Calculated properties

Within DFT (r2SCAN), NbFe$_{4}$Al$_{3}$ [#123] is found to have a volume of the unit cell (8 atoms) of 103.7 Å³.
Within r²SCAN+U, MgMnFe4O8 [C2/m] is found to have a volume of the conventional unit cell of 300.2 Å³ and a number of formula units Z of 2.
Within hybrid DFT (HSE06), Al2InGa3PAs5 [R3] is found to have a unit cell volume (hexagonal axes, Z = 3) of 836.7 Å³ and a volume per atom of 23.24 Å³.
Within DFT (r2SCAN), Na2Li2CaP2 [R-3m] is found to have a unit cell volume (hexagonal axes, Z = 3) of 409.3 Å³.
Within DFT-PBEsol, W$_{2}$CrRuN$_{4}$ [#156] is found to have a unit-cell volume of 75.59 Å³, a number of atoms in the cell of 8 and a volume per atom of 9.449 Å³.
AlInN2 [R3m] was studied in PET-OMAD-S (machine-learned potential), where its cell volume V (hexagonal axes, 12 atoms) equals 154.9 Å³ and its volume per atom equals 12.91 Å³.
Ba$_{3}$Ir$_{4}$ [#166] was studied in DFT (r2SCAN), where its volume of the conventional unit cell (hexagonal axes, 21 atoms) equals 670.9 Å³ and its volume per atom equals 31.95 Å³.
Hf3NbC4 [Cmmm] was studied in DFT (r2SCAN), where its cell volume equals 194.1 Å³, its number of formula units Z equals 2 and its volume per atom equals 12.13 Å³.
Within PET-OMat-S (machine-learned potential), Pt$_{2}$Ge [#139] is found to have a conventional cell volume of 102.5 Å³ and a number of formula units Z of 2.
Na3Eu3AlP4 [P63mc] was studied in DFT (r2SCAN), where its cell volume equals 537.9 Å³ and its number of formula units Z equals 2.
Within r²SCAN+D4, thiocyanogen (C$_{2}$N$_{2}$S$_{2}$) [#5] is found to have a unit cell volume (Z = 2) of 227.3 Å³.
Pd2MnGa [Fm-3m] was studied in DFT (r2SCAN), where its unit cell volume equals 234.4 Å³ and its number of atoms in the cell equals 16.
Within DFT-PBEsol, Ca$_{6}$AgAuSn$_{4}$ [#139] is found to have a unit cell volume of 618.6 Å³ and a number of formula units Z of 2.
Sn$_{3}$Ge$_{5}$ [#215] was studied in GFN1-xTB (tight binding), where its unit cell volume (8 atoms) equals 216.7 Å³ and its volume per atom equals 27.09 Å³.
Within DFT-PBE, chalcopyrite MgSiP2 [I-42d] is found to have a unit-cell volume of 338.5 Å³ and a number of atoms in the cell of 16.
Within DFT (r2SCAN), beta-yttrium fluorosulfide is found to have a volume of the conventional unit cell (Z = 4) of 237.2 Å³ and a volume per atom of 19.77 Å³.
Within DFT (r2SCAN), PbPaVO$_{5}$ [#15] is found to have a conventional cell volume of 518.1 Å³ and a number of atoms in the cell of 32.
ZrSiO4 [P21] was studied in MACE-MPA-0 (machine-learned potential), where its cell volume equals 215.2 Å³, its number of atoms in the cell equals 12 and its volume per atom equals 17.93 Å³.
Within r²SCAN+U, ZnCoSi2O6 [Pbca] is found to have a cell volume of 850.4 Å³, a number of atoms in the cell of 80 and a volume per atom of 10.63 Å³.
TiRuNi$_{2}$Si$_{8}$ [#65] was studied in PET-OMAD-S (machine-learned potential), where its volume of the unit cell (24 atoms) equals 338.0 Å³.
Within DFT (r2SCAN), HfTa$_{3}$N$_{6}$ [#11] is found to have a unit cell volume (20 atoms) of 217.6 Å³.
Within non-SCC DFTB (tight binding), 4H-silicon carbide is found to have a unit cell volume (8 atoms) of 84.37 Å³.
AlGeO$_{3}$ [#162] was studied in r²SCAN+rVV10, where its unit cell volume equals 115.8 Å³, its number of atoms in the cell equals 10 and its volume per atom equals 11.58 Å³.
Within DFT (r2SCAN), HfS2 [Pnma] is found to have a unit cell volume (12 atoms) of 214.6 Å³.
Cu$_{3}$PtTe$_{2}$I$_{3}$ [#164] was studied in r²SCAN+rVV10, where its volume of the unit cell (18 atoms) equals 473.2 Å³.
Within DFT (r2SCAN), Mn$_{4}$Cr$_{3}$Ru [#47] (remark: doubtful) is found to have a unit-cell volume of 110.8 Å³ and a number of formula units Z of 1.
L12-ordered CoPt$_{3}$ was studied in DFT (r2SCAN), where its cell volume V (Z = 1) equals 58.01 Å³.
Within DFT (r2SCAN), Ba$_{2}$HfTiO$_{6}$ [#225] is found to have a unit-cell volume of 544.0 Å³, a number of formula units Z of 4 and a volume per atom of 13.60 Å³.
hydrogen fluoride (HF) [#36] was studied in DFT (r2SCAN), where its conventional cell volume equals 69.12 Å³ and its number of atoms in the cell equals 8.
Ir$_{2}$Ni$_{2}$SiGe [#156] was studied in DFT-PBE, where its unit-cell volume equals 78.35 Å³, its number of atoms in the cell equals 6 and its volume per atom equals 13.06 Å³.
Within PET-OMAD-S (machine-learned potential), CaSn$_{4}$Se$_{5}$ [#166] is found to have a unit-cell volume (hexagonal axes, Z = 3) of 790.4 Å³.
Cd$_{5}$S$_{4}$Se [#160] was studied in PET-MAD-S 1.6 (machine-learned potential), where its cell volume V (hexagonal axes) equals 780.5 Å³, its number of atoms in the cell equals 30 and its volume per atom equals 26.02 Å³.